We ran r2SCAN on Ag7In2Sn2 [C2/m] and found that its plasma energy is 5.76 eV, its rms electron group velocity at EF is 9.01 ×10⁵ m/s, its ρ0λ product is 14.1 ×10⁻¹⁶ Ω m², its minimum unscreened plasma frequency is 5.34 eV, its plasma frequency along the direction where it is highest is 6.39 eV and its ρ0λ along the best axis is 11.9 ×10⁻¹⁶ Ω m². We ran r2SCAN on TaB2 (tantalum diboride) [I4_1/amd] and found that its plasma energy is 8.67 eV, its rms electron group velocity at EF is 9.35 ×10⁵ m/s, its ρ0λ product is 6.32 ×10⁻¹⁶ Ω m², its minimum unscreened plasma frequency is 8.28 eV, its plasma frequency along the direction where it is highest is 8.86 eV and its ρ0λ along the best axis is 6.07 ×10⁻¹⁶ Ω m². When Ir3CuGa4 [I4/mmm] is calculated with r2SCAN, the plasma energy is 3.99 eV, the rms electron group velocity at EF is 6.45 ×10⁵ m/s, the ρ0λ product is 21.8 ×10⁻¹⁶ Ω m², the minimum unscreened plasma frequency is 3.14 eV, the plasma frequency along the direction where it is highest is 4.35 eV and the ρ0λ along the best axis is 18.4 ×10⁻¹⁶ Ω m². When Nb2GaC [R3m] is calculated with r2SCAN, the plasma energy is 4.71 eV, the rms electron group velocity at EF is 5.35 ×10⁵ m/s, the ρ0λ product is 13.2 ×10⁻¹⁶ Ω m², the minimum unscreened plasma frequency is 2.43 eV, the plasma frequency along the direction where it is highest is 5.51 eV and the ρ0λ along the best axis is 9.91 ×10⁻¹⁶ Ω m². We ran r2SCAN on MnFeAl2 [P4/mmm] and found that its plasma energy is 3.25 eV, its rms electron group velocity at EF is 3.46 ×10⁵ m/s, its ρ0λ product is 16.9 ×10⁻¹⁶ Ω m², its minimum unscreened plasma frequency is 3.17 eV, its plasma frequency along the direction where it is highest is 3.40 eV and its ρ0λ along the best axis is 16.7 ×10⁻¹⁶ Ω m². When LaCe2Pd4Ge2Si2 [Immm] is calculated with r2SCAN, the plasma energy is 3.03 eV, the rms electron group velocity at EF is 3.22 ×10⁵ m/s, the ρ0λ product is 19.6 ×10⁻¹⁶ Ω m², the minimum unscreened plasma frequency is 1.84 eV, the plasma frequency along the direction where it is highest is 3.71 eV and the ρ0λ along the best axis is 12.5 ×10⁻¹⁶ Ω m². We ran r2SCAN on Sc2Mo4Si5 [Ibam] and found that its plasma energy is 2.29 eV, its rms electron group velocity at EF is 2.66 ×10⁵ m/s, its ρ0λ product is 27.6 ×10⁻¹⁶ Ω m², its minimum unscreened plasma frequency is 1.51 eV, its plasma frequency along the direction where it is highest is 3.17 eV and its ρ0λ along the best axis is 16.2 ×10⁻¹⁶ Ω m². We ran r2SCAN+rVV10 on AuSn3Te2 [I4/mmm] and found that its plasma energy is 5.25 eV, its rms electron group velocity at EF is 8.95 ×10⁵ m/s, its ρ0λ product is 17.6 ×10⁻¹⁶ Ω m², its minimum unscreened plasma frequency is 4.99 eV, its plasma frequency along the direction where it is highest is 5.73 eV and its ρ0λ along the best axis is 14.6 ×10⁻¹⁶ Ω m². We ran r2SCAN on Ca2Al3Si [R-3m] and found that its plasma energy is 4.87 eV, its rms electron group velocity at EF is 6.93 ×10⁵ m/s, its ρ0λ product is 15.4 ×10⁻¹⁶ Ω m², its minimum unscreened plasma frequency is 4.57 eV, its plasma frequency along the direction where it is highest is 5.01 eV and its ρ0λ along the best axis is 14.6 ×10⁻¹⁶ Ω m². When Ca4PtBi [C2/c] is calculated with r2SCAN, the plasma energy is 2.29 eV, the rms electron group velocity at EF is 3.27 ×10⁵ m/s, the ρ0λ product is 33.3 ×10⁻¹⁶ Ω m², the minimum unscreened plasma frequency is 1.93 eV, the plasma frequency along the direction where it is highest is 2.63 eV and the ρ0λ along the best axis is 28.6 ×10⁻¹⁶ Ω m². We ran r2SCAN on rhodplumsite (Rh3Pb2S2) and found that its plasma energy is 2.74 eV, its rms electron group velocity at EF is 3.34 ×10⁵ m/s, its ρ0λ product is 23.0 ×10⁻¹⁶ Ω m², its minimum unscreened plasma frequency is 2.59 eV, its plasma frequency along the direction where it is highest is 2.81 eV and its ρ0λ along the best axis is 21.5 ×10⁻¹⁶ Ω m². When Sc7Rh2Bi2 [Imm2] is calculated with r2SCAN, the plasma energy is 2.05 eV, the rms electron group velocity at EF is 2.37 ×10⁵ m/s, the ρ0λ product is 34.2 ×10⁻¹⁶ Ω m², the minimum unscreened plasma frequency is 0.70 eV, the plasma frequency along the direction where it is highest is 3.27 eV and the ρ0λ along the best axis is 15.3 ×10⁻¹⁶ Ω m². When Nb3Be3Ga2 [Cmcm] is calculated with r2SCAN, the plasma energy is 2.97 eV, the rms electron group velocity at EF is 3.99 ×10⁵ m/s, the ρ0λ product is 24.3 ×10⁻¹⁶ Ω m², the minimum unscreened plasma frequency is 2.69 eV, the plasma frequency along the direction where it is highest is 3.11 eV and the ρ0λ along the best axis is 20.8 ×10⁻¹⁶ Ω m². We ran r2SCAN on CoPt2 [I4/mmm] and found that its plasma energy is 6.99 eV, its rms electron group velocity at EF is 6.50 ×10⁵ m/s, its ρ0λ product is 7.44 ×10⁻¹⁶ Ω m², its minimum unscreened plasma frequency is 5.42 eV, its plasma frequency along the direction where it is highest is 7.66 eV and its ρ0λ along the best axis is 6.03 ×10⁻¹⁶ Ω m². We ran r2SCAN on LuRhIn [Pnma] and found that its plasma energy is 3.82 eV, its rms electron group velocity at EF is 5.12 ×10⁵ m/s, its ρ0λ product is 17.9 ×10⁻¹⁶ Ω m², its minimum unscreened plasma frequency is 2.56 eV, its plasma frequency along the direction where it is highest is 4.83 eV and its ρ0λ along the best axis is 10.9 ×10⁻¹⁶ Ω m². When MgRh2Ga2 [P4/mbm] is calculated with r2SCAN, the plasma energy is 5.12 eV, the rms electron group velocity at EF is 7.28 ×10⁵ m/s, the ρ0λ product is 14.2 ×10⁻¹⁶ Ω m², the minimum unscreened plasma frequency is 4.60 eV, the plasma frequency along the direction where it is highest is 5.36 eV and the ρ0λ along the best axis is 13.6 ×10⁻¹⁶ Ω m².